DFT results

At the r²SCAN+SOC level, anti-Ruddlesden-Popper Sr4Sb2O (I4/mmm) shows an undoped a-axis Seebeck coefficient at 600 K of -344 uV/K, an undoped a-axis Seebeck coefficient at 900 K of -247 uV/K, an undoped thermopower at 600 K with ∇T along c of -136 uV/K and an undoped thermopower at 900 K with ∇T along c of -113 uV/K.
According to HSE06 hybrid DFT, C19H17N (P21, #4) has a calculated E_g (direct) of 3.66 eV and a calculated E_g (with SOC) of 3.65 eV.
At the r2SCAN meta-GGA level, BiZnF6 (R-3, #148) shows a n(Bi 6s) per atom summed over filled states of 1.5, a barycentre of the filled part of the Bi 6s band referenced to the Fermi energy of -8.03 eV, a n(Bi 6p) per atom summed over filled states of 0.8, a barycentre of the filled part of the Bi 6p band referenced to the Fermi energy of -5.15 eV, a n(Zn 3d) per atom summed over filled states of 9.9 and a barycentre of the filled part of the Zn 3d band referenced to the Fermi energy of -4.33 eV.
At the r²SCAN+rVV10 level, Sr2Ta2O7(010) (Cmcm)/Si(100) (Fd-3m) shows a shortest nearest-neighbour distance across the interface of 1.77 angstrom.
According to r2SCAN meta-GGA, CuGaTeS (I212121, #24) has a K/G of 2.12, a P-wave velocity V_P of 4.50 km/s, a transverse sound velocity of 2.42 km/s, an average speed of sound of 2.70 km/s, a θ_Debye of 284 K and a minimum lattice thermal conductivity of 0.65 W m-1 K-1.
According to r2SCAN meta-GGA, NbGe2 (niobium digermanide) (Cccm, #66) has a mean energy for a set of vacant lattice sites of 1.58 eV.
According to r2SCAN meta-GGA, NbMnSn4 (P6222, #180) has a d_NN(Nb–Mn) of 2.85 angstrom and a d_NN(Nb–Sn) of 2.85 angstrom.
According to HSE06 hybrid DFT, EuMoO4F (P21/c, #14) has a calculated band gap of 3.59 eV.
According to r²SCAN and r²SCAN+rVV10, InTeS (P21/c) (remark: has imaginary modes) has an ε_inf of 11.0, a refractive index of 3.32, a double refraction of 0.487, an optical reflectivity at photon energies below E_g of 0.288, an electronic part of the polarisability (α_el) of 15.2 Å³ per formula unit and a highest LO frequency of the IR-active modes of 304 cm⁻¹.
At the r2SCAN meta-GGA level, Co5Ni (P-62m, #189) shows an intraband plasma frequency of 6.33 eV, an rms Fermi velocity ⟨v_F²⟩^(1/2) of 4.38 ×10⁵ m/s, a ρ·λ of 7.55 ×10⁻¹⁶ Ω m², a smallest intraband plasma frequency of 6.06 eV, a highest plasma frequency ω_p in any direction of 6.47 eV and a product of resistivity and electron mean free path along the most favourable axis of 6.99 ×10⁻¹⁶ Ω m².
At the r²SCAN+U level, GdV(PO4)2 (C2, #5) (evaluated at temperature T = 600 K) shows a frequency at which the normalised accumulated lattice thermal conductivity for 100 nm crystallites reaches 50% of 81 cm⁻¹ and a frequency at which the normalised accumulated lattice thermal conductivity for 100 nm crystallites reaches 90% of 483 cm⁻¹.
In the lab, ThRh3 (Pm-3m) shows a formation enthalpy of -321.7 kJ/mol (cubic, 298 K). At the r2SCAN meta-GGA level, ThRh3 (Pm-3m, #221) shows a heat of formation of -0.73 eV per atom.
According to r2SCAN meta-GGA, CaTi2SnO6 (Pmn21, #31) has a heat of formation of -2.92 eV per atom.
At the r2SCAN meta-GGA level, CaPdSi (Imm2, #44) shows a rigidity modulus of 42.2 GPa, a Young's modulus of elasticity of 110 GPa, a Poisson's ratio of 0.30, a D_calc of 5.09 g cm⁻³, a bulk modulus of 90.0 GPa and a universal anisotropy of 0.22.
At the r2SCAN meta-GGA level, YIr3P (I4mm, #107) shows a mean atomic volume of 16.6 A^3/atom.
At the MS2 level, K2Hg3Sn2S8 (Aea2) shows a heat of formation of -0.58 eV per atom.
At the r2SCAN meta-GGA level, YNiSn2 (Immm, #71) shows an average atomic basin volume of yttrium from Bader analysis of 17.0 Å3, an average atomic basin volume of nickel from Bader analysis of 17.1 Å3 and an average atomic basin volume of tin from Bader analysis of 26.2 Å3.
According to r²SCAN+U+rVV10, Cs2FeSnBr6 (Immm, #71) has a size of the spin moment per iron atom with spin-orbit interaction included of 3.60 μ_B.
At the r²SCAN+U level, Ba2CaCuV2F14 (C2/c, #15) shows a mean atomic volume of 13.7 A^3/atom.
According to PET-MAD-S 1.6 (machine-learned potential), Hg2SnSiAs4 (I-4, #82) (-1% (001) biaxial strain) has a lowest optical phonon frequency at Γ (imaginary shown as negative) of 31.04 cm⁻¹.
According to HSE06 hybrid DFT, a B_Zr center in glassy ZrO2 (mean across sites) (remark: this method failed its lab check; a learned potential made the glass; the carrier often lies away from the defect) has an acceptor ionization energy (0/−) of 1.16 eV and a (0/−) acceptor level below the conduction band of 4.05 eV.
According to r²SCAN+rVV10 and r²SCAN, Mg4TeSe3 (R3m, #160) has an α_e of 0.664, a polaronic binding energy of a conduction electron of 27 meV and an e⁻ polaron eff. mass of 0.24 m0.
According to HSE06 hybrid DFT, electrons in DyAsS (Pnma) has a S (300 K, doping 1e+18 cm⁻³) of -99 uV/K, a S (300 K, doping 1e+19 cm⁻³) of -159 uV/K, a S (300 K, doping 1e+20 cm⁻³) of -78 uV/K and a S (300 K, doping 1e+21 cm⁻³) of -22 uV/K.
At the r²SCAN+rVV10 level, Ba3NSe (C2/c, #15) shows a mean net atomic charge of Ba from Bader analysis of 1.18 e, a mean net atomic charge of N from Bader analysis of -1.84 e and a mean net atomic charge of Se from Bader analysis of -1.46 e.
According to r2SCAN meta-GGA, Hf3Mo2Au (P4/mmm, #123) has a Hf 5d partial density of states at the Fermi level per eV per Hf atom of 0.56, a Mo 4d partial density of states at the Fermi level per eV per Mo atom of 1.24 and an Au 5d partial density of states at the Fermi level per eV per Au atom of 0.11.
At the HSE06 hybrid DFT level, the (10-11) surface of TiPt2Al4 (R-3m) (10.9 Å film) shows a magnetic moment of 0.15 μB/atom.
At the r2SCAN meta-GGA level, Ti4SiPN2 (P-6m2, #187) shows an intraband plasma frequency of 3.90 eV, an rms Fermi velocity ⟨v_F²⟩^(1/2) of 4.62 ×10⁵ m/s, a ρ·λ of 15.6 ×10⁻¹⁶ Ω m², a smallest intraband plasma frequency of 2.92 eV, a highest plasma frequency ω_p in any direction of 4.30 eV and a product of resistivity and electron mean free path along the most favourable axis of 13.1 ×10⁻¹⁶ Ω m².
According to r²SCAN with HSE06 band edges, a Mg_Al center in AlSnSbO6 (P-31c, #163) (remark: further charges may be stable) has an unpaired-spin count for q = 0 of 1 and an unpaired-spin count for q = -1 of 0.00.
At the r²SCAN+rVV10 level, YScSb2 (R-3m, #166) shows an Y 4d partial density of states at the Fermi level per eV per Y atom of 0.16, a Sc 3d partial density of states at the Fermi level per eV per Sc atom of 0.16, a Sb 5s partial density of states at the Fermi level per eV per Sb atom of 0.001 and a Sb 5p partial density of states at the Fermi level per eV per Sb atom of 0.087.
At the r²SCAN+U level, a chemically disordered alloy of CaVxTi1−xO3 (x = 0.125) (Pnma, #62) shows a heat of formation of -3.39 eV per atom.
According to r2SCAN meta-GGA, Ca2V2O7(O2) (C2/c) has a mean phonon frequency ⟨ω⟩ for Ca atoms of 207 cm⁻¹, a mean phonon frequency ⟨ω⟩ for V atoms of 420 cm⁻¹ and a mean phonon frequency ⟨ω⟩ for O atoms of 407 cm⁻¹.
At the r²SCAN+rVV10 level, C15H14F2O3S (P-1, #2) shows a formation energy relative to the convex hull of 230 meV/atom, a cohesive energy E_c of 4.93 eV per atom and a D_calc of 1.62 g cm⁻³.